First-principles data

r2SCAN and r2SCAN+rVV10 run on monoclinic hafnium tetrachloride (space group P2/c) finished: high-frequency relative permittivity = 3.17, ε_0 − ε_∞ = 2.36, refractive index = 1.78, n_max − n_min = 0.107, optical reflectivity at photon energies below E_g = 0.079, clamped-ion polarisability = 13.4 Å³ per formula unit
PBEsol+SOC run on orthorhombic Pd2B (space group Pnnm), +2% uniaxial deformation along [001] finished: average DOS within approximately ±0.2 eV of the Fermi level = 0.284 states/eV per atom
r2SCAN with HSE06 band edges run on Mg2HgS3 (space group Fdd2), S on Hg's site (remark: further charges may be stable) finished: emission bandwidth at 300 K for electron capture by a center of charge +1 = 0.44 eV
r2SCAN+rVV10 run on monoclinic K2GeTeS2 (space group C2/m) finished: energy offset between the first and second valence bands = 0.42 eV
r2SCAN meta-GGA run on tetragonal IrRhLaSb2 (space group P4/nmm) finished: bulk resistivity times mean free path along the axis where the product is largest = 45.6 ×10⁻¹⁶ Ω m²
r2SCAN+U run on orthorhombic RuCoBi2O8 (space group Cmmm), temp. 300 K finished: frequency at which the normalised accumulated lattice thermal conductivity for 100 nm crystallites reaches 50% = 89 cm^-1, frequency at which the normalised accumulated lattice thermal conductivity for 100 nm crystallites reaches 90% = 194 cm^-1
r2SCAN+SOC run on tetragonal Ga2Pt2NiMnTi2 (space group P-4m2) finished: spin magnetisation = 0.07 T
r2SCAN+rVV10 run on monoclinic C12H6MnN2O4 (space group C2/c) finished: energy above the hull (EAH) = 219 meV/atom, atomisation energy per atom = 5.60 eV/atom, mass per unit volume = 1.70 g/cc
r2SCAN+rVV10 run on orthorhombic Cr3C2(100)/hexagonal Al5C3N(0001) junction finished: closest atomic contact across the interface = 1.97 Å, interface dipole = 1.29 eV
HSEsol run on trigonal Ir2HfSc2 (space group P-3m1) finished: computed band gap = 0.00 eV
r2SCAN meta-GGA run on tetragonal Al3Au4Sr2Ge (space group P-4m2) finished: unscreened free-carrier plasma energy ħω_p = 4.80 eV, minimum unscreened plasma energy over polarizations = 1.99 eV, first (lowest) plasmon energy = 12.03 eV, localized surface plasmon resonance quality factor −ε_1/ε_2 at 633 nm = 1.1, opaque-surface solar absorptance α_sol = 29 %, light transmittance τ_v of a 10 nm layer = 31 %
r2SCAN+rVV10 run on monoclinic Tl2Rb3I5 (space group C2/m) finished: energy above the hull (EAH) = 13 meV/atom, atomisation energy per atom = 2.75 eV/atom, mass per unit volume = 4.70 g/cc, formation energy per atom including spin-orbit coupling = -1.260 eV/atom